## Sr4SeTe3 (Cmmm)
HISS+SOC results
unit cell volume: 571.7 Å³
number of formula units Z: 2

## intermetallic Mg3PdCu2 (P-3m1)
DFT-r2SCAN results
unit cell volume: 184.8 Å³
number of atoms in the cell: 12

## CaSiTeO6 (P312)
PET-MAD-S 1.6 (machine-learned potential) results
cell volume V: 106.9 Å³
number of atoms in the cell: 9

## Ca3CoMnO6 (calcium cobalt manganese oxide) (R-3c)
DFT-PBEsol results
cell volume V (hexagonal axes): 740.5 Å³
number of atoms in the cell: 66